1. Y$_{0.6}$La$_{0.4}$O$_{1.5}$/GaN interface: dielectric-dependent PBE0 (remark: a learned potential made the glass) calculated band gap of the dielectric 5.33 eV